C8H12N2O4S2Zn [P21]
functional: r2SCAN+rVV10
unit-cell volume: 548.7 Å³
number of atoms in the cell: 58

Rb11Ag3O5 [R3m]
functional: r2SCAN+rVV10
unit-cell volume (hexagonal axes): 1481 Å³
number of formula units Z: 3

hexagonal close-packed palladium
functional: PET-OMAD-S (machine-learned potential)
unit-cell volume: 29.20 Å³
number of atoms in the cell: 2
volume per atom: 14.60 Å³

barium pyroselenite (BaSe₂O₅) [C2/c, #15]
functional: SevenNet-l3i5+D3(BJ) (machine-learned potential)
unit-cell volume: 531.0 Å³
number of formula units Z: 4

Ni₅GaAs [P4/mmm, #123]
functional: r²SCAN
unit-cell volume (7 atoms): 83.30 Å³

SrTiV₂O₈ [C2/m, #12]
functional: r²SCAN
unit-cell volume (Z = 2): 344.6 Å³

BaHSeBr [Cmc2₁, #36]
functional: PET-OMat-S (machine-learned potential)
unit-cell volume: 518.7 Å³
number of formula units Z: 4

La₂Pd₂Au₃ [C2/m, #12]
functional: SOGGA
unit-cell volume (14 atoms): 288.0 Å³
volume per atom: 20.57 Å³

K2AgAuSe2 [Amm2]
functional: HISS
unit-cell volume: 333.0 Å³
number of atoms in the cell: 12
volume per atom: 27.75 Å³

Al9O12(NO2)F2 [P-1]
functional: r2SCAN+rVV10
unit-cell volume: 486.2 Å³
number of atoms in the cell: 52

Be2SeTe [I-42d]
functional: TM
unit-cell volume (16 atoms): 309.1 Å³
volume per atom: 19.32 Å³

Eu₄CaO₅ [I4/m, #87]
functional: PBE+U
unit-cell volume (Z = 2): 333.0 Å³